When TaW3 [Immm] is calculated with EAM (force field), the volume is 16.3 Å³ per atom.
When the (1 1 0) facet of NbW9 [P4/mmm] is calculated with DFT (r2SCAN), the work function is 4.77 eV.
When Rh2SnBi [P2_1/c] is calculated with DFT (r2SCAN), the calculated band gap is 0.00 eV.
When MnRh2IrO8 [Cmmm] is calculated with hybrid DFT (HSE06), the calculated gap of one spin is 1.81 eV.
We ran DFT (r2SCAN) on YCoNi [Imma] and found that its net moment is 0.00 μB per atom.
When Pt2CoPdNi4Si4 [Amm2] ((001) plane strained biaxially by +0.5%) is calculated with hybrid DFT (HSE06), the density of states within about 0.4 eV of the Fermi level is 0.205 states/eV per atom, the energy relative to the unstrained cell is 0.651 meV/atom and the mean in-plane stress, positive in tension is 1.658 GPa.
We ran DFT (r2SCAN) on Cs2CaCd2Se4 [C2/m] (-1% biaxial strain in the (010) plane) and found that its lowest optical phonon at the zone centre (negative if imaginary) is 43.38 cm⁻¹, its mean electronic relative permittivity is 4.732 and its long-wavelength refractive index (mean over directions) is 2.175.
We ran MACE-MPA-0 (machine-learned potential) on In4Al3P4As3 [R3m] and found that its energy of formation is -0.35 eV per atom.
When RbTlPuF6 [P-31c] is calculated with DFT (r2SCAN), the magnetisation is 0.25 T.
We ran DFT (r2SCAN) on NbV2Si6 [C222] and found that its states at the Fermi level per eV per atom of its element (Nb 4d) is 0.83, its states at the Fermi level per eV per atom of its element (V 3d) is 1.34 and its states at the Fermi level per eV per atom of its element (Si 3p) is 0.11.
When Cs2CaInSb2 [Ibam] is calculated with r2SCAN+rVV10, the states at the Fermi level per eV per atom of its element (Ca 3d) is 0.12, the states at the Fermi level per eV per atom of its element (In 5s) is 0.39, the states at the Fermi level per eV per atom of its element (In 5p) is 0.059, the states at the Fermi level per eV per atom of its element (Sb 5s) is 0.013 and the states at the Fermi level per eV per atom of its element (Sb 5p) is 0.26.
When holes in SrYAuTe3 [P21/m] is calculated with HSE06 + SOC, the Seebeck coefficient at 600 K (doping 1e+18 per cm³) is 497 μV/K, the Seebeck coefficient at 600 K (doping 1e+19 per cm³) is 303 μV/K, the Seebeck coefficient at 600 K (doping 1e+20 per cm³) is 136 μV/K and the Seebeck coefficient at 600 K (doping 1e+21 per cm³) is 36 μV/K.